Calculated properties

Compound; Symmetry; System; observed; Theory; Result
wurtzite ZnTe; P63mc, No. 186; (21-30) surface plane, top layer ZnTe, then ZnTe; ZnTe (F-43m): surface energy = 0.56 J/m² ((110) face, fracture energy, fracture experiments); r²SCAN+rVV10; specific surface energy 0.4 J m⁻²
monoclinic Ti2LiO4; C2/m, No. 12; -; -; r²SCAN+U shifted to the HSE06 gap; "refractive index in the long-wavelength limit 2.60; high-frequency dielectric constant 6.75; index of refraction n for 589 nm light 1.90; double refraction at long wavelengths 0.553; birefringence at a wavelength of 589 nm 0.566; direct absorption edge (α = 1 μm⁻¹) 1.51 eV"
Cu2BeSnSe4; I-4; Li on Be's site, in the growth that favours it most; -; r²SCAN with HSE06 band edges; "E_form at the VBM (q = 0) 0.80 eV; E_form at the VBM (q = -1) 0.89 eV"
hexagonal PdBaNaH3; P63/mmc, No. 194; -; -; DFT-r2SCAN; incompressibility 38 GPa
tetragonal Cr4BiAgO14; I4, No. 79; -; -; DFT-r2SCAN; "Cr 3d orbital occupancy per atom 3.9; mean energy of the filled chromium 3d states measured from the valence band edge -4.22 eV; O 2p orbital occupancy per atom 4.6; mean energy of the filled oxygen 2p states measured from the valence band edge -2.82 eV"
CrB-type CaSi; Cmcm; -; -; DFT-PBEsol; "modulus of elasticity in shear 41 GPa; modulus of elasticity 98 GPa"
monoclinic Al2Fe3Nb; C2/m, No. 12; -; -; DFT-r2SCAN; Fermi-level density of states 0.62 per eV per atom
monoclinic C14H15N3O; P21, No. 4; -; -; r²SCAN+rVV10; mean atomic volume 9 A^3/atom